First-principles data

Calculations on monoclinic Ba₃Th₂ZrAs₆ in No. 12 with HSE06 yield a theoretical minimum direct band gap of 0.77 eV, a theoretical electronic band gap E_g with SOC included of 0.15 eV and a theoretical direct band gap with SOC of 0.57 eV.
With HSE06, we obtain for monoclinic Ba₃Al₂Se₆ in No. 15 a theoretical minimum direct band gap of 3.51 eV and a theoretical electronic band gap E_g with SOC included of 3.44 eV.
Calculations on trigonal KCaMoF₆ in No. 163 with r2SCAN+U yield a theoretical minimum direct band gap of 4.51 eV.
With HSE06, we obtain for rhombohedral Lu₃AlO₆ in No. 148 a theoretical minimum direct band gap of 6.26 eV, a crystallographic density D_x of 8.65 g/cm3 and an energy above the convex hull of competing phases of 34 meV/atom.